Task: estimate the HSE06 result for TlGaF6 [R-3].
Answer: unit cell volume (hexagonal axes) 343.6 Å³ and number of atoms in the cell 24

Task: estimate the r2SCAN result for orthorhombic SnSi₃ [Cmcm, #63].
Answer: conventional cell volume (16 atoms) 374.5 Å³

Q: What does PET-OMat-S (machine-learned potential) give for monoclinic Si₇Ge [Cm, #8]?
A: The unit cell volume (16 atoms) is 332.2 Å³ and the volume per atom is 20.76 Å³.

Task: estimate the PET-OMat-S+D3(BJ) (machine-learned potential) result for rhombohedral Mg₃In₂Se₆ [R3, #146].
Answer: unit cell volume (hexagonal axes, Z = 3) 902.8 Å³

Task: estimate the HSE06 result for tetragonal Cd₂SiS₄ [I4̄, #82].
Answer: volume of the unit cell 329.7 Å³ and number of atoms in the cell 14

Task: estimate the MACE-MPA-0 (machine-learned potential) result for orthorhombic MoGeSi [Pmn2₁, #31].
Answer: unit-cell volume 181.4 Å³ and number of formula units Z 4

Task: estimate the PBEsol result for rhombohedral nickel monoaluminide [R3̄m, #166].
Answer: cell volume V (hexagonal axes, 6 atoms) 70.35 Å³

Q: What does r2SCAN+D3(BJ) give for 4H-cadmium(II) iodide [P6₃mc, #186]?
A: The conventional cell volume (Z = 2) is 217.5 Å³.